RPA on RPBE's orbitals, for r2SCAN's lowest face gives Ta2Nb4SnC2P3 (P-6m2) a surface energy by the RPA of 1.88 J/m².
RPA on RPBE's orbitals, for r2SCAN's lowest face gives ScZr3Sb2 (I4mm) a surface energy by the RPA of 1.22 J/m².